Computed values

We ran optB86b-vdW on hexagonal BFe2O12P3 (space group P63/m) and found that its volume of the unit cell is 415.4 Å³, its number of formula units Z is 2 and its volume per atom is 11.54 Å³.

We ran r2SCAN on tetragonal Ni2Si2Th (space group P4/nmm) and found that its volume of the unit cell (Z = 2) is 156.1 Å³.

When tetragonal GeO (space group P4/nmm) is calculated with rVV10, the volume of the unit cell is 60.12 Å³ and the number of formula units Z is 2.

When monoclinic C2H10O3S (space group P21/c) is calculated with r²SCAN+rVV10, the volume of the unit cell is 563.2 Å³ and the number of formula units Z is 4.

We ran PET-OMat-S+D3(BJ) (machine-learned potential) on orthorhombic ordered TiNCl0.75Br0.25 (space group Fmm2) and found that its volume of the unit cell (48 atoms) is 810.3 Å³.

When orthorhombic CuSe3TlZr (space group Cmcm) is calculated with HSE06, the volume of the unit cell is 582.7 Å³ and the number of atoms in the cell is 24.

When tetragonal K2O4S (space group I4/mmm) is calculated with TM, the volume of the unit cell is 176.3 Å³ and the number of formula units Z is 2.

We ran PBEsol on Rb2GeSeTe (space group P21/m) and found that its volume of the unit cell is 383.3 Å³, its number of formula units Z is 2 and its volume per atom is 38.33 Å³.

When cubic AuBiPb (space group F-43m) is calculated with HSE06, the volume of the unit cell (12 atoms) is 342.0 Å³.

When monoclinic SSe2Si2Te (space group Cm) is calculated with rVV10, the volume of the unit cell is 353.0 Å³ and the number of formula units Z is 2.

We ran PET-MAD-S 1.6 (machine-learned potential) on CaLiGa3 (space group I-4m2) and found that its volume of the unit cell is 193.5 Å³, its number of atoms in the cell is 10 and its volume per atom is 19.35 Å³.

We ran r2SCAN on monoclinic Hf3NTi (space group C2/m) and found that its volume of the unit cell is 352.4 Å³, its number of formula units Z is 4 and its volume per atom is 17.62 Å³.

We ran revTPSS on Pb4CdSe5 (space group I4/mmm) and found that its volume of the unit cell (Z = 2) is 558.7 Å³.

When tetragonal CoIn3Sc4 (space group P4/mmm) is calculated with r2SCAN, the volume of the unit cell (Z = 1) is 165.8 Å³.

We ran GFN1-xTB (tight binding) on 2H-Se2W and found that its volume of the unit cell is 113.1 Å³ and its number of atoms in the cell is 6.

We ran r2SCAN on cubic Co2SbV (space group Fm-3m) and found that its volume of the unit cell (16 atoms) is 214.7 Å³.

When triclinic PbZnC8O8N12H20Cl4 (space group P-1) is calculated with HSE06+D3, the volume of the unit cell (Z = 1) is 585.4 Å³ and the volume per atom is 10.84 Å³.

When Ba4Hg (space group I4/m) is calculated with r2SCAN, the volume of the unit cell is 524.4 Å³, the number of formula units Z is 2 and the volume per atom is 52.44 Å³.

When tetragonal GaLiSe2 (space group P-4m2) is calculated with PBEsol, the volume of the unit cell (Z = 1) is 90.74 Å³.

When monoclinic BiS3Sc (space group P21/m) is calculated with MACE-MPA-0 (machine-learned potential), the volume of the unit cell is 260.5 Å³, the number of formula units Z is 2 and the volume per atom is 26.05 Å³.

We ran LDA on trigonal Co3Fe2Ge (space group P-3m1) and found that its volume of the unit cell (Z = 2) is 128.7 Å³ and its volume per atom is 10.73 Å³.

We ran r2SCAN on cubic GeNi4Si7 (space group P-43m) and found that its volume of the unit cell is 159.4 Å³, its number of formula units Z is 1 and its volume per atom is 13.28 Å³.

We ran LDA on ScInAlN3 (space group Cc) and found that its volume of the unit cell (24 atoms) is 308.2 Å³.

We ran r²SCAN+rVV10 on tetragonal In2La5Zr (space group P4/mmm) and found that its volume of the unit cell is 240.9 Å³ and its number of formula units Z is 1.

We ran r²SCAN+rVV10 on tetragonal Ba7O24SrTi8 (space group I4mm) and found that its volume of the unit cell is 1014 Å³ and its number of formula units Z is 2.

When TaCrNb2C4 (space group C2/m) is calculated with PBEsol, the volume of the unit cell is 167.3 Å³ and the number of atoms in the cell is 16.

When orthorhombic CoNiTa4 (space group Cccm) is calculated with r2SCAN, the volume of the unit cell is 369.7 Å³ and the number of atoms in the cell is 24.

We ran r2SCAN on cubic Cd3S4Sn (space group Pm-3m) and found that its volume of the unit cell is 169.8 Å³ and its number of atoms in the cell is 8.

When monoclinic Pd7V5 (space group C2/m) is calculated with MEAM (force field), the volume of the unit cell is 345.4 Å³ and the number of formula units Z is 2.

We ran rVV10 on trigonal Al3Pt2 (space group P-3m1) and found that its volume of the unit cell (Z = 1) is 83.30 Å³.

When defect spinel O8Ti3Zn2 is calculated with r²SCAN+U, the volume of the unit cell (52 atoms) is 589.2 Å³.

We ran rVV10 on rhombohedral Sb3Se8V (space group R-3m) and found that its volume of the unit cell (hexagonal axes) is 958.8 Å³ and its number of formula units Z is 3.